Formula, Symmetry, Functional, Calculated lowest direct energy gap with spin–orbit effects [eV]
Cl₆IrNa₃, "P2₁/c, #14", r²SCAN, 2.26
HfSe₃Sn, "Pnma, #62", r²SCAN+rVV10, 1.00
AcAgCl₆Cs₂, "Fm3̄m, #225", r²SCAN+rVV10, 4.35
GaHf₂Pt₂Sb, "I4̄2d, #122", r²SCAN, 1.00
Hf(HPO4)2·H2O, P21/c, r²SCAN+rVV10, 6.32
Cl₆Rb₅Tl, "C2/m, #12", r²SCAN+rVV10, 4.53
N₂RaTh, "P6₃/mmc, #194", r²SCAN, 0.64
Ba4BiAsO, Cmcm, r²SCAN+rVV10, 0.55
KBa4Sb3O, I4/mcm, r²SCAN+rVV10, 1.30
CdI₂O₂Sr₂, "P2₁/c, #14", r²SCAN+rVV10, 3.45